D8m pentamolybdenum trisilicide (211) surface by r²SCAN => surface energy γ 2.53 J m⁻²
Ti2Rh9Zn in P4/mmm by r²SCAN => lightness in the CIE L*a*b* color space 85, a* value 3, CIE b* 1, chroma C* 3
ZnWO3F2 in Cmcm, Tm on Zn's site by r²SCAN with HSE06 band edges (remark: further charges may be stable) => FWHM at 300 K of the luminescence from hole capture by a centre of charge 0 0.72 eV
Mn-Al compound MnAl2 in P4/mmm, magnetic configuration: parallel by GGA-PBEsol => volume per atom 15.5 Å³ per atom
Pt2AgZn in P4/mmm, at 6 GPa by HSE => lowest zone-center optical phonon frequency (negative if imaginary) 77.14 1/cm
C10H8Br2CdN2 in C2/c by r²SCAN+rVV10 shifted to the HSE06 gap => optical absorption edge at 1 μm⁻¹ (direct transitions only) 3.63 eV, theoretical onset–gap separation (E_onset − E_gap) 0.08 eV, optical absorption edge at 10 μm⁻¹ (direct transitions only) 4.07 eV, coefficient of direct absorption for 589 nm light 0.00 per μm, theoretical maximum power conversion efficiency of a 0.5 μm thick solar cell from direct absorption 0.6 %
double perovskite strontium yttrium ruthenate, Sr–Y antisite pair, charge: 0 by r²SCAN => E_f (close antisite pair) 1.70 eV
calcium bismuth platinum oxide Ca2BiPtO6 in P21/c by HSE => theoretical E_g^dir 1.04 eV